First-principles data

r²SCAN+rVV10 predicts that CsCeCuS3 in Cmcm has a magnetization M of 0.00 μB per atom.

HSE06 gives Cd on Ga's site next to a vacancy of Ga in wurtzite GaN in P63mc (remark: Cd_Ga–v_Ga(-4) may not be converged; Cd_Ga–v_Ga can rearrange into a lower defect) a binding energy of the complex (energy cost of separating the pair) for Cd(Ga)^-1 + V(Ga)^-3 -> (Cd(Ga)-V(Ga))^-4 of -1.37 eV.

MACE-MPA-0 (machine-learned potential) predicts that Al3BP3Sb in P3m1 has a softest optical mode frequency at q = 0 (negative if unstable) of 62.32 cm^-1.

r2SCAN gives Y2Co2Te in P63/mmc a number of 5p electrons per tellurium atom in filled states of 4.6 and a mean energy of the filled tellurium 5p states measured from the Fermi level of -3.33 eV.

r2SCAN gives TlAg2RhF8 in P2/m a number of 4d electrons per rhodium atom in filled states of 7.0, a centre of gravity of the occupied Rh 4d states with respect to the top of the valence band of -2.23 eV, a number of 2p electrons per fluorine atom in filled states of 5.6 and a centre of gravity of the occupied F 2p states with respect to the top of the valence band of -4.75 eV.

r2SCAN predicts that MgAl in P4/mmm has a rigidity modulus of 37 GPa and an elastic modulus (E) of 93 GPa.

r2SCAN predicts that GdHoCu2O4 in P-3m1 (remark: 4f levels left out) has a hull distance of 27 meV/atom, a theoretical density of 6.87 g/cm³ and a total magnetic moment without the Ho 4f contribution of 0.00 μB per formula unit.

HSE06 predicts that Ag2Al3 in P-3m1 has a calculated band-gap energy of 0.00 eV.

RPBE predicts that L21 Co2ZnGe(110) (remark: on (110), next to Co) has a DFT-RPBE H2S dissociation barrier relative to the adsorbed molecule of 0.19 eV, a transition-state energy E_TS for dissociative adsorption of H2S with the RPBE functional of -0.08 eV and an E_ads(dissociated H2S, adjacent fragments, RPBE) of -1.03 eV.

r2SCAN gives LiPaPN in P4/nmm a principal EFG component V_zz at the N site of 0.24 ×10²¹ V/m², a nitrogen electric field gradient (EFG) asymmetry parameter of 0.00, a magnitude of the N quadrupole coupling constant of 0.118 MHz and a highest N NQR frequency of 0.088 MHz.

r²SCAN with HSE06 band edges gives hydrogen at an interstitial site (H(i)) in Ca3AlP3 in Pnma (at the defect's most favorable μ limit) a defect formation energy with E_F halfway between the VBM and CBM of 0.97 eV.

r²SCAN+rVV10 predicts that C14H18O12S2Zn in P-1 has a calculated logarithmic volume derivative of the minimum direct bandgap of 0.72 eV and a bulk modulus (K) of 23.6 GPa.

r2SCAN gives a dilute solid solution of tin in half-Heusler NiZnSb (remark: it replaces Sb; with a chemical potential of -0.22 eV for the replaced atom) a solution energy referenced to the solute's elemental chemical potential of 0.00 eV.

r2SCAN gives La3Ni6Zn5 in Immm a bare intraband plasma frequency ħω_p of 3.11 eV, a lowest principal unscreened plasma frequency of 2.40 eV, a lowest plasmon energy ħω_pl of 12.91 eV, a Q_LSP (−ε′/ε″) at 633 nm of 0.11, a solar absorptance of an opaque sample of 39 % and a T_lum (film thickness 10 nm) of 22 %.

r2SCAN gives CeCdPa2O8 in I-4m2 a magnitude of the O quadrupole coupling constant of 0.150 MHz and a highest O NQR frequency of 0.044 MHz.

r²SCAN+rVV10 predicts that Ba6IrO in P-31m has a bulk modulus K of 13 GPa.

UppASD on a fit to orders in HSE06 gives Ruddlesden–Popper Sr2FeO3F an AFM transition temperature T_N (as used in spin dynamics) of 431 K, a highest magnon frequency at 300 K of 16.5 THz and a highest-energy magnon linewidth at 300 K of 2.0 THz.

r2SCAN gives the Gd3Si5–Si(111) interface, with As segregated at the interface an interfacial energy per unit area (γ_int) of 0.15 J/m2.

r²SCAN+rVV10 predicts that C24H24MnN6O10 in P-1 has a hull distance of 302 meV/atom, an E_coh of 4.93 eV per atom and a theoretical density of 1.69 g/cm³.

r2SCAN predicts that La3Cu4Al4 in I-43m has a CIELAB lightness L* of 80, a colour parameter a* of 0.00, a CIE 1976 b* coordinate of 2 and a C*_ab of 2.

r2SCAN gives monoclinic CaGa2O4 an electron Fröhlich parameter α_e of 2.17, an electron polaron binding energy of 122 meV, a polaronic electron mass of 0.58 mₑ and a mean polar LO phonon energy of 55 meV.

r²SCAN+rVV10 predicts that C13H12Cl2N2OZn in P-1 has a ΔH_f of -0.20 eV per atom.

In experiments on Li4GeS4 (Pnma), the density is 2.248 g/cm³ (orthorhombic, X-ray density). r2SCAN gives thio-LISICON Li4GeS4 a hull distance of 0.0 meV/atom, an E_coh of 3.66 eV per atom and a theoretical density of 2.26 g/cm³.

r²SCAN+U predicts that Ca3Fe2Si3O12 in Ia-3d has a number of 3d electrons per iron atom in filled states of 5.6, a centre of gravity of the occupied Fe 3d states with respect to the top of the valence band of -5.60 eV, a number of 3p electrons per silicon atom in filled states of 0.9, a centre of gravity of the occupied Si 3p states with respect to the top of the valence band of -4.10 eV, a number of 2p electrons per oxygen atom in filled states of 5.2 and a centre of gravity of the occupied O 2p states with respect to the top of the valence band of -2.52 eV.

strained cells' stresses (r²SCAN+rVV10) predicts that Si3As2S3 in Imm2 (temperature: 300, carriers: holes, doping: 19) has a longitudinal elastic constant supplied to AMSET of 84 GPa.

HSE06 gives SrPtF6 in P-31c an ion-clamped dielectric constant of 2.28, an index of refraction of 1.51, an optical anisotropy Δn of 0.029, an optical reflectivity at photon energies below E_g of 0.041 and an electronic polarisability of 8.98 Å³ per formula unit.

r²SCAN+rVV10 with HSE06 band edges predicts that AlGaAs2(001) (P-4m2) [zincblende (100)] deposited on Ba3In2O6(001) (I4/mmm) has a barrier height for holes going from AlGaAs2 to Ba3In2O6 of 1.93 eV and a barrier height for electrons going from Ba3In2O6 to AlGaAs2 of 1.56 eV.

r²SCAN+rVV10 predicts that BaHfZnAs3 in P21/m has a minimum zinc–arsenic bond distance d_min of 2.46 Å, a minimum hafnium–arsenic bond distance d_min of 2.68 Å and a minimum barium–arsenic bond distance d_min of 3.24 Å.

r2SCAN predicts that CaRhIrP2 in C2/m has a N(E_F) of 0.39 per eV per atom.

r²SCAN with HSE06 band edges predicts that a lithium dopant on a calcium site (Li(Ca)) in Ca2MgO3 in P-3m1 (at the defect's most favorable μ limit) (remark: further charges may be stable) has a defect formation energy with E_F halfway between the VBM and CBM of -0.68 eV.

rSCAN predicts that La2RuPd in P4/mmm has a DOS near E_F (about ±0.2 eV) of 0.290 states/eV per atom.

rVV10 predicts that SnTiSSe3 in Pm has a mean atomic volume of 24.6 Å^3/atom.